NiPt2Cu (space group R-3m) was studied in r2SCAN + SOC, where its μ₀M_spin equals 0.26 T.
Within r2SCAN + SOC, Cr6MnFe (space group #123) is found to have a μ₀M_spin of 0.12 T.